Simulation summary

With r²SCAN+rVV10, we obtain for RbTlHfSe3 in P21/m, monoclinic a bulk modulus B of 28 GPa.
With DFT (r2SCAN), we obtain for FeTi5N6 in C2/m, monoclinic a bulk modulus B of 284 GPa.
Calculations on delafossite CuInO2 in R-3m with DFT (r2SCAN) yield a bulk modulus B of 140 GPa.
With DFT (r2SCAN), we obtain for Sc5Al2O2 in Imma, orthorhombic a bulk modulus B of 91 GPa.
Calculations on K2In2B2P4O16(OH)2 in P-1, triclinic with DFT (r2SCAN) yield a bulk modulus B of 60 GPa.
With PET-OMat-S (machine-learned potential), we obtain for KLi2AsBr6 in R-3, rhombohedral a bulk modulus B of 12 GPa.
Calculations on FePdPtAg in P4mm, tetragonal with DFT (r2SCAN) yield a bulk modulus B of 162 GPa.
With DFT (r2SCAN), we obtain for vacancy-ordered double perovskite Cs2TeCl6 a bulk modulus B of 12 GPa.
Calculations on KSnSb in P63mc with DFT (r2SCAN) yield a bulk modulus B of 23 GPa.
With DFT (r2SCAN), we obtain for Li4Si2H in Cmmm, orthorhombic a bulk modulus B of 43 GPa.
With r²SCAN+rVV10, we obtain for γ'-MoC in P63/mmc a bulk modulus B of 354 GPa.
With DFT (r2SCAN), we obtain for LaPt2Ge2 in P21/c, monoclinic a bulk modulus B of 136 GPa.